Calculated properties

## Na2CaMgAs2 (P-4m2)
PET-OMat-S (machine-learned potential) results
single-crystal elastic constant C44: 3.74 GPa
ν_VRH: 0.337
vL (polycrystal): 3.848 km s⁻¹
polycrystalline transverse sound velocity: 1.906 km s⁻¹
Debye temperature from elastic constants: 213.3 K

## Ba2ZnS3 (Pnma)
r²SCAN and r²SCAN+rVV10 results
ε∞: 5.03
ε_ionic: 6.98
index of refraction: 2.24
refractive index anisotropy (Δn): 0.065
reflectivity below the band gap: 0.147
electronic polarizability: 21.7 Å³ per formula unit